Calculated properties

demicheleite-(Br) (BiSBr)
functional: r²SCAN+rVV10
heat capacity per unit mass at constant volume and 298 K: 0.222 kJ/(kg K)

Ti6NbSn [Amm2]
functional: DFT-r2SCAN
slope of ln(magnetic moment) vs. ln(volume): 2.61
bulk modulus: 113 GPa

Cs2RbGe2Br7 [C2/m], Rb vacancy, in equilibrium with the phases into which the crystal would decompose
functional: r²SCAN+rVV10 with HSE06 band edges
formation energy (charge 0, Fermi level at VBM): 0.96 eV
formation energy (charge -1, Fermi level at VBM): 0.97 eV

defect chalcopyrite ZnIn2Se4
functional: r²SCAN+rVV10
nearest-neighbour Zn–Se distance: 2.46 Å
nearest-neighbour In–Se distance: 2.60 Å